Computed values

1. AuEu (#63): PBEsol longest distance from Au to its first shell of neighbours 3.167 Å